- Mg2YAu2 (I4/mmm): LAK volume of the conventional unit cell (10 atoms) 219.5 Å³, volume per atom 21.95 Å³
- niobium iron phosphide Nb4FeP (#97): r2SCAN volume of the conventional unit cell 189.6 Å³, number of formula units Z 2
- aluminum zirconium fluoride AlZrF7 (#67): r2SCAN volume of the conventional unit cell 410.0 Å³, number of formula units Z 4
- F4 Hg3 Se1 (#9): r²SCAN+rVV10 volume of the conventional unit cell (32 atoms) 592.3 Å³
- As2 Ba1 O8 Ti1 (#147): r2SCAN volume of the conventional unit cell (Z = 1) 172.9 Å³
- Ge1 O24 Pb7 Zr8 (#1): PBEsol volume of the conventional unit cell (Z = 1) 569.6 Å³, volume per atom 14.24 Å³
- ordered Al0.75Ga0.25F3 (#229): PBEsol volume of the conventional unit cell (32 atoms) 398.3 Å³, volume per atom 12.45 Å³
- LiMgAs (F-43m): PBEsol volume of the conventional unit cell (Z = 4) 234.1 Å³, volume per atom 19.51 Å³
- C1 K2 N2 (#12): optB86b-vdW volume of the conventional unit cell (10 atoms) 176.7 Å³
- chromium iron hydride CrFeH (#51): GAM volume of the conventional unit cell (6 atoms) 46.63 Å³
- MgZn3S4 (P-43m): r2SCAN volume of the conventional unit cell 162.4 Å³, number of atoms in the cell 8, volume per atom 20.30 Å³
- Au2Ga intermetallic (#139): MACE-MPA-0 (machine-learned potential) (remark: doubtful: it relaxed to a cell whose proportions differ from the given one's by over 8%) volume of the conventional unit cell (6 atoms) 108.4 Å³, volume per atom 18.07 Å³
- Pd6Pt3Ga (P21/m): r2SCAN volume of the conventional unit cell 297.6 Å³, number of atoms in the cell 20
- cesium copper selenide CsCu3Se2 (#15): HSE06 volume of the conventional unit cell 783.1 Å³, number of formula units Z 4
- EuRu2 intermetallic (#227): r2SCAN volume of the conventional unit cell 441.4 Å³, number of atoms in the cell 24
- copper zinc gallium sulfide CuZn2GaS4 (#121): r²SCAN+rVV10 volume of the conventional unit cell (16 atoms) 301.6 Å³, volume per atom 18.85 Å³